Simulation summary

Crystal  Symmetry  Theory  Remark  Result
rhombohedral Sr4PtO6  R-3c, no. 167  r2SCAN  -  magnetic moment 0.00 μB per formula unit
monoclinic In2AlAsSe3  Cm, no. 8  r2SCAN+rVV10  -  total magnetic moment per formula unit 0.00 μB
Cu8Mg3O16  P-4  r2SCAN  the magnetic order is undecided  total magnetic moment 2.00 μB/formula unit
L21 Ni2ZnGe  -  r2SCAN+rVV10  -  magnetic moment per formula unit 0.00 μB
orthorhombic RbEr2Cu3S5  Cmcm, no. 63  r2SCAN  4f moments left out  magnetic moment 0.00 μB/formula unit
monoclinic LiBiI4  P2/m, no. 10  r2SCAN+D4  -  total magnetic moment 0.00 μB per formula unit
cubic ReGa4  Im-3m, no. 229  r2SCAN  -  total magnetic moment 0.00 μB per formula unit
MnCoP  Pnma  LDA  -  total magnetic moment 2.72 μB per formula unit